Simulation summary

| compound | symmetry | theory | result |
|---|---|---|---|
| Sc$_{16}$SnGe$_{15}$O$_{56}$ | R$\bar{3}$m | r2SCAN meta-GGA | cell volume (hexagonal axes) 2688 Å³; number of atoms in the cell 264; volume per atom 10.18 Å³ |
| RhPt$_{8}$ | I4/mmm | r2SCAN+SOC | conventional cell volume (Z = 2) 272.4 Å³ |
| CsNaCdSnS$_{4}$ | I$\bar{4}$ | r2SCAN meta-GGA | unit cell volume 463.4 Å³; number of atoms in the cell 16 |
| rutile HfO2 | P42/mnm | HSE06 hybrid DFT | conventional cell volume 75.49 Å³; number of formula units Z 2 |
| Nb$_{2}$Pt$_{3}$ | I4/mmm | AM05 | volume of the conventional unit cell (Z = 2) 162.2 Å³ |
| zinc blende aluminum antimonide | - | PET-OMat-S (machine-learned potential) | unit-cell volume 241.8 Å³; number of formula units Z 4; volume per atom 30.23 Å³ |
| LiAlCr$_{4}$O$_{8}$ | F$\bar{4}$3m | r2SCAN+U | volume of the unit cell 551.0 Å³; number of formula units Z 4 |
| Mn$_{2}$Ga$_{2}$S$_{5}$ | P$\bar{3}$m1 | r2SCAN+rVV10 | unit cell volume (9 atoms) 177.6 Å³ |